Crystal	Symmetry	Case	Method	Result
Sc2Pd2Si	C2/c	-	r2SCAN	V/N 17.3 A^3/atom
CaLaH5	No. 109	-	r2SCAN	average Bader volume per Ca atom 13.3 Å³; average Bader volume per La atom 20.4 Å³; average Bader volume per H atom 9.9 Å³
WMn2B	Cmcm	-	r2SCAN	plasma frequency 2.88 eV; Fermi-surface rms average of vF 2.79 ×10⁵ m/s; bulk resistivity × electron mean free path 17.5 ×10⁻¹⁶ Ω m²; minimum plasma frequency 2.07 eV; maximum plasma frequency 3.68 eV; ρλ product along the best axis 11.5 ×10⁻¹⁶ Ω m²
SrPtSb	No. 194	-	r2SCAN+rVV10	V/N 26.7 A^3/atom
InGa2Sb3	I-4m2	at 1 GPa	r2SCAN	unit-cell parameter a 4.406 angstrom; cell parameter along the c axis 18.75 angstrom; D_calc 5.654 g/cc; average distance from each atom to its closest neighbor 2.679 angstrom; shortest Ga nearest-neighbour distance 2.656 angstrom; longest Ga–X distance (X = first-shell neighbor) 2.662 angstrom
Cs6OTe2	P-3m1	-	r2SCAN	D_calc 4.579 g/cc; average distance from each atom to its closest neighbor 3.100 angstrom; unit-cell parameter a 8.226 angstrom; cell parameter along the c axis 6.614 angstrom; average nearest-neighbor distance at the 12-coordinate Te site 4.077 angstrom
BiCu2VO6	No. 2	-	r2SCAN	convex hull distance ΔE_hull 33 meV atom⁻¹; cohesive energy (E_coh) 4.72 eV per atom; D_calc 6.30 g/cc; spin-orbit-corrected formation energy per atom -1.500 eV per atom
Cu2TiSe3	No. 11	-	r2SCAN+rVV10	V/N 20.2 A^3/atom
BaSrTi2N4	No. 99	negative charge carriers (e⁻)	HSE06 with spin–orbit coupling	maximum power factor divided by relaxation time at 300 K 7.3 ×10¹⁰ W/(m K² s); maximum power factor divided by relaxation time at 600 K 14 ×10¹⁰ W/(m K² s); maximum power factor divided by relaxation time at 900 K 20 ×10¹⁰ W/(m K² s)
MgSc8S4	No. 87	-	r2SCAN	Sc 3d electron count per atom (filled states) 2.0; occupied Sc 3d band center relative to the Fermi level -1.78 eV; S 3p electron count per atom (filled states) 4.7; occupied S 3p band center relative to the Fermi level -5.34 eV
C14H15NO2	P-1	-	r2SCAN+rVV10	convex hull distance ΔE_hull 195 meV atom⁻¹; cohesive energy (E_coh) 4.93 eV per atom; D_calc 1.42 g/cc
C9H11Br2NO5	No. 2	-	r2SCAN+rVV10 shifted to the HSE06 gap	real part of the refractive index at 589 nm with the electric field 38° off the a axis 1.70; refractive index at 589 nm at 21° to the c axis 1.73; refractive index at 589 nm for light polarized at 17° to b 1.75
NaPu2Te3	Immm	-	r2SCAN+rVV10	Pu-projected spin moment magnitude from a calculation with spin-orbit coupling 5.05 μ_B; net μ_spin (SOC) 10.70 μB per formula unit
BiCoPdO6	No. 163	-	r2SCAN+U	absorptive part of the interband relative permittivity at 3 eV 6.3; absorptive part of the interband relative permittivity at 5 eV 9.2
Ag3CuAl4Te8	No. 81	-	PET-OMat-S+D3(BJ) (machine-learned potential)	lowest zone-centre optic mode frequency (negative when imaginary) 19.00 1/cm
ZnNiFeF6	No. 102	at 300 K	r2SCAN+U	100 × F_cubic/F_harmonic at classical thermal displacements 22; four-phonon percentage of the total scattering rate of heat-carrying phonons 10; Wigner coherence term as a percentage of total κL 9